First-principles data

With r2SCAN+U, we obtain for AgPdCrO4 (Imma) (remark: without LO-TO splitting) a highest zone-center phonon frequency of 607 cm-1.